Simulation summary

At the r2SCAN+rVV10 level, monoclinic La4GaTe3 (P2/c) shows an energy above hull of 10 meV/atom, a cohesive energy of 5.01 eV/atom, a states at Fermi level of 0.38 per eV per atom, an unenhanced Sommerfeld coefficient of 7.20 mJ/(mol K²), a density of 6.26 g/cm³ and a formation energy with spin-orbit coupling of -1.569 eV/atom.